DFT results

ZrGeTeSe3 (#36); r²SCAN and r²SCAN+rVV10; largest ωLO among the polar modes: 276 cm⁻¹
Ba2GeSe4 (P21/m); r²SCAN and r²SCAN+rVV10; largest ωLO among the polar modes: 303 cm⁻¹
IrMgNd2O6 (#14); r²SCAN and HSE06; largest ωLO among the polar modes: 709 cm⁻¹
Ir4BaS8 (#12); r2SCAN; largest ωLO among the polar modes: 452 cm⁻¹
SiSeS (#65); r²SCAN and r²SCAN+rVV10; largest ωLO among the polar modes: 606 cm⁻¹
VNaO2F2 (#4); r2SCAN; largest ωLO among the polar modes: 1095 cm⁻¹
KVO6S (#19); r2SCAN; largest ωLO among the polar modes: 1296 cm⁻¹
CrMgLa2O6 (#12); r²SCAN+U and HSE06; largest ωLO among the polar modes: 740 cm⁻¹
NaSmTe2 (R-3m); r²SCAN and r²SCAN+rVV10; largest ωLO among the polar modes: 184 cm⁻¹
LaSeF (P63/mmc); r2SCAN; largest ωLO among the polar modes: 365 cm⁻¹
MgSb2S4 (#12); r²SCAN and r²SCAN+rVV10; largest ωLO among the polar modes: 360 cm⁻¹
MoVZnO4 (#15); r²SCAN+U and HSE06; largest ωLO among the polar modes: 677 cm⁻¹
rock-salt cesium hydride; r²SCAN and r²SCAN+rVV10; largest ωLO among the polar modes: 726 cm⁻¹
antimony selenide (#12); r²SCAN and r²SCAN+rVV10; largest ωLO among the polar modes: 211 cm⁻¹
BeAlSiO4(OH) (P21/c); r2SCAN; largest ωLO among the polar modes: 3735 cm⁻¹
In2CdGeN4 (#121); r2SCAN; largest ωLO among the polar modes: 713 cm⁻¹
CoNa2S2 (#72); r²SCAN and HSE06; largest ωLO among the polar modes: 346 cm⁻¹
nickel selenite (#62); r²SCAN+U and HSE06; largest ωLO among the polar modes: 796 cm⁻¹
CoCu2Sr2O2Se2 (#139); r²SCAN and PBEsol+U; largest ωLO among the polar modes: 518 cm⁻¹
CdEr2S4 (#227); r2SCAN; largest ωLO among the polar modes: 325 cm⁻¹
SrPt4P6 (C2/c); r2SCAN; largest ωLO among the polar modes: 463 cm⁻¹
SrSF (#64); r2SCAN; largest ωLO among the polar modes: 348 cm⁻¹
MgBa2AsP (#36); r²SCAN and r²SCAN+rVV10; largest ωLO among the polar modes: 297 cm⁻¹
RuSi2 (#64); r2SCAN; largest ωLO among the polar modes: 474 cm⁻¹